Calculated properties

At the the relaxation of a second structure type (PBEsol) level, tetragonal AlLiSi (P4/nmm) (type: half-Heusler) shows a change of volume to the half-Heusler form of -1.9 % and a theoretical change of the functional's gap to the half-Heusler form of 0.00 eV.